DFT results

r²SCAN+U+rVV10 predicts that cesium nickel tribromide (CsNiBr3) in No. 194 (T = 300 K) has a phononic part of the thermal conductivity for heat flow along the crystallographic a axis of 0.59 W/mK, a phonon thermal conductivity along b of 0.59 W/mK and a κL,c of 2.2 W/mK.
DFT (r2SCAN) gives Zr0.7Ti0.3O1.71N0.19 on top of 4H-SiC (remark: a learned potential made the glass) a gate dielectric density of 4.843 g/cm3 and a gate dielectric optical permittivity ε_opt of 4.978.
DFT (r2SCAN) predicts that LaCrAl11 in C2/m has an aluminum 3p occupation number per atom of 2.1 and a DOS-weighted average of E − EF over occupied Al 3p states of -4.08 eV.
DFT (r2SCAN) predicts that thorium digermanide (ThGe2) in No. 65 has an elastic stiffness constant C44 of 61.4 GPa, an elastic stiffness constant C55 of 62.0 GPa and an elastic stiffness constant C66 of 77.5 GPa.
DFT (r2SCAN) gives ScNiRhAu in No. 47 a reflectance at 450 nm of 62 %, a reflectance at 550 nm of 61 %, a reflectance at 633 nm of 60 % and a reflectance at 650 nm of 59 %.
r²SCAN+rVV10 gives Pb3Sb2O8 in No. 12 ((001) biaxial strain, ε = -3%) a harmonic average of the effective mass of holes over crystal directions of 1.464 mₑ, an E(ε) − E(0) of 6.505 meV atom⁻¹ and an average in-plane normal stress (+ tensile, − compressive) of -1.843 GPa.
r²SCAN+rVV10 gives KNa2ScCl6 in No. 146 an E_hull of 31 meV atom⁻¹, an E_coh of 3.85 eV per atom and a density ρ of 2.18 g/cm3.
r²SCAN+rVV10 predicts that LaCu2(10-11)/CaSb2O6(10-12) has a shortest interatomic distance across the interface of 1.90 angstrom and an interface dipole potential step ΔV of -1.31 eV.
DFT (r2SCAN) predicts that CoRhSe4 in No. 14 has a μ0M of 0.21 T and a spin polarization P at the Fermi energy of 13 %.
r²SCAN+U+rVV10 gives MnCrHfO7 in No. 148 a B0 of 57 GPa.
r²SCAN + spin-orbit coupling predicts that positive charge carriers (holes) in Rb3BAs2 in No. 15 has an absolute Seebeck coefficient S(T = 900 K) at doping level N = 1e+18 cm⁻³ of 746 μV K⁻¹, an absolute Seebeck coefficient S(T = 900 K) at doping level N = 1e+19 cm⁻³ of 548 μV K⁻¹, an absolute Seebeck coefficient S(T = 900 K) at doping level N = 1e+20 cm⁻³ of 350 μV K⁻¹ and an absolute Seebeck coefficient S(T = 900 K) at doping level N = 1e+21 cm⁻³ of 160 μV K⁻¹.
DFT (r2SCAN) predicts that Zn2GeSiP4 in No. 82 has a harmonic average of the effective mass of holes over crystal directions of 0.293 mₑ.
r²SCAN+rVV10 predicts that Lu2Si2O7(110)/Mg2V2O7(001) has an ideal work of separation of 2.10 J/m², a shortest interatomic distance across the interface of 2.15 angstrom and an interface dipole potential step ΔV of -0.17 eV.
DFT-PBEsol predicts that Ru5Ge2Si3 in No. 10 has an electronic DOS in a window of about ±0.2 eV centered on the Fermi energy of 0.169 states/eV per atom.
SevenNet-l3i5 (machine-learned potential) predicts that Sc6SnGeSe4 in C2/m has a B0 of 78 GPa.
hybrid DFT (HSE06) predicts that Se on S's site next to W on Mo's site in 2H-MoS2 in P63/mmc has an association energy for Fermi energy at the valence band edge (> 0 is attractive) of -0.03 eV, an association energy for Fermi energy at mid-gap (> 0 is attractive) of -0.03 eV, an association energy for Fermi energy at the conduction band edge (> 0 is attractive) of -0.03 eV and an association energy for neutral pair from neutral constituents (> 0 is attractive) of -0.03 eV.
r²SCAN+rVV10 with HSE06 band edges predicts that Ta2C(10-10) on top of TeO2(101) (remark: this method failed a lab check: a barrier's change between two metals on one substrate) has an electron barrier height of 1.92 eV and a hole barrier height of 2.20 eV.
DFT (r2SCAN) gives Ni2Rh4Pt3 in C2/m a Ni–Pt nearest-neighbor distance of 2.61 angstrom, a Ni–Rh nearest-neighbor distance of 2.66 angstrom, a Rh–Pt nearest-neighbor distance of 2.67 angstrom and a Rh–Rh nearest-neighbor distance of 2.67 angstrom.
DFT (r2SCAN) gives Mg2Cu3Au4 in No. 12 a mean Bader basin volume V_Bader of Mg of 5.4 Å3, a mean Bader basin volume V_Bader of Cu of 13.4 Å3 and a mean Bader basin volume V_Bader of Au of 21.9 Å3.
rVV10 gives TaNbS4 in No. 164 ((0001) biaxial strain, ε = +2%) a theoretical energy gap of 0.0 eV.
DFT-PBEsol predicts that MgHg4S5 in No. 160 has a minimum optical phonon frequency ω_min at the Γ point (imaginary modes negative) of 19.47 cm-1.
DFT (r2SCAN) gives MgPd6Pt5 in No. 65 a reflectance at 450 nm of 64 %, a reflectance at 550 nm of 71 %, a reflectance at 633 nm of 75 % and a reflectance at 650 nm of 76 %.
r²SCAN+rVV10 predicts that C7H11CuI2N2 in No. 12 has an E_hull of 127 meV atom⁻¹, an E_coh of 4.36 eV per atom, a density ρ of 2.73 g/cm3 and a formation energy with SOC of -0.174 eV per atom.
r²SCAN shifted to the HSE06 gap gives CsP4N7 in No. 62 a refractive index at 589 nm for light polarized along a of 2.01, an index of refraction along b at a wavelength of 589 nm of 2.04 and a refractive index along the c axis at 589 nm of 2.00.